First-principles data

crystal  space group  method  remark  energy relative to the Pna21 order [meV/atom]
ordered Cd0.5Hg0.5S  Pmc2_1  B3LYP  doubtful: it includes the strain energy of another functional's geometry  0.063